DFT results

At the r2SCAN level, Ir3Au2 (R-3m) shows a unit cell volume (hexagonal axes, Z = 3) of 232.2 Å³ and a volume per atom of 15.48 Å³.
At the SevenNet-0 (machine-learned potential) level, trigonal SnSi5 (P3m1) shows a unit cell volume (6 atoms) of 133.9 Å³ and a volume per atom of 22.32 Å³.
According to r2SCAN+rVV10, monoclinic Rb3KAg2As2 (Pm) has a conventional cell volume of 250.6 Å³ and a number of formula units Z of 1.
According to optB88-vdW, tetragonal Cs2TaCl4I2 (I4/mmm) has a volume of the unit cell of 611.1 Å³ and a number of atoms in the cell of 18.
At the SOGGA level, tetragonal Au6Ag (P4/mmm) shows a volume of the conventional unit cell (7 atoms) of 125.7 Å³.
At the PBE level, Ca2N (R-3m) shows a unit-cell volume (hexagonal axes) of 216.4 Å³ and a number of atoms in the cell of 9.
According to PET-MAD-S 1.6 (machine-learned potential), V2Ru5Ir (Amm2) has a unit cell volume (Z = 2) of 216.7 Å³.
At the PBEsol+D3(BJ) level, orthorhombic BaCaI4 (Cmmm) shows a cell volume of 548.1 Å³, a number of formula units Z of 2 and a volume per atom of 45.67 Å³.
According to PBEsol, orthorhombic SrCu3Ag2 (Imm2) has a cell volume V (Z = 2) of 210.1 Å³ and a volume per atom of 17.51 Å³.
At the MACE-MPA-0+D3(BJ) (machine-learned potential) level, rhombohedral Sb2Te3 (R-3m) shows a volume of the conventional unit cell (hexagonal axes) of 472.9 Å³ and a number of formula units Z of 3.
At the PET-OMat-S (machine-learned potential) level, tetragonal Mn3N2 (I4/mmm) (remark: not the ground state) shows a cell volume of 97.00 Å³ and a number of atoms in the cell of 10.
According to PET-OMAD-S (machine-learned potential), trigonal Ti6Y2N (P-3m1) has a unit-cell volume (Z = 1) of 163.8 Å³.
According to r2SCAN+rVV10, monoclinic Bi4Fe2O9 (C2) has a volume of the unit cell of 1362 Å³ and a number of formula units Z of 6.
According to WC, monoclinic CaInAlCl4F2 (C2) has a volume of the conventional unit cell of 435.6 Å³ and a number of atoms in the cell of 18.
According to CHGNet 0.3.0 (machine-learned potential), orthorhombic LuGa2Al4P7 (Imm2) has a conventional cell volume of 611.2 Å³, a number of formula units Z of 2 and a volume per atom of 21.83 Å³.
At the optB86b-vdW level, AlB3N4 (P-6m2) shows a unit cell volume (8 atoms) of 85.40 Å³.